Pb6SiO8 [F-43m, no. 216], with the lattice vectors of Sn6SiO8 by MS1 => onset of strong absorption (10 per μm) 3.151 eV, reflectance at 589 nm 19.62 %, refractive index at 589 nm 2.590, extinction coefficient at 589 nm 0.000, refractive index at 193 nm 1.505, extinction coefficient at 193 nm 1.520
Te2O3F2 [P-1], +2.4% uniaxial strain along [100] by r2SCAN+D3(BJ) => onset of strong absorption (10 per μm) 4.175 eV, reflectance at 589 nm 13.16 %, refractive index at 589 nm 2.139, extinction coefficient at 589 nm 0.000, refractive index at 193 nm 2.078, extinction coefficient at 193 nm 1.007
Heusler TiFe2Sn by B1WC => onset of strong absorption (10 per μm) 1.740 eV, reflectance at 589 nm 50.39 %, refractive index at 589 nm 5.703, extinction coefficient at 589 nm 1.027, refractive index at 193 nm 1.640, extinction coefficient at 193 nm 2.444
Pb2H2O2ClBr [P3m1, no. 156] by TASK => onset of strong absorption (10 per μm) 5.231 eV, reflectance at 589 nm 10.45 %, refractive index at 589 nm 1.956, extinction coefficient at 589 nm 0.000, refractive index at 193 nm 2.300, extinction coefficient at 193 nm 0.952
Mg3BN3 [P4/mmm, no. 123], ε_biax = -2% in the (001) plane by DFT-PBEsol => onset of strong absorption (10 per μm) 3.323 eV, reflectance at 589 nm 15.84 %, refractive index at 589 nm 2.316, extinction coefficient at 589 nm 0.107, refractive index at 193 nm 2.609, extinction coefficient at 193 nm 0.925
MgPb3S3Se [R3m] by hybrid DFT (HSE06) => onset of strong absorption (10 per μm) 2.459 eV, reflectance at 589 nm 37.16 %, refractive index at 589 nm 4.111, extinction coefficient at 589 nm 0.210, refractive index at 193 nm 1.149, extinction coefficient at 193 nm 1.682
Sc3GaO6 [R3, no. 146] by GW (G0W0@r2SCAN) => onset of strong absorption (10 per μm) 6.929 eV, reflectance at 589 nm 10.49 %, refractive index at 589 nm 1.958, extinction coefficient at 589 nm 0.000, refractive index at 193 nm 2.462, extinction coefficient at 193 nm 0.000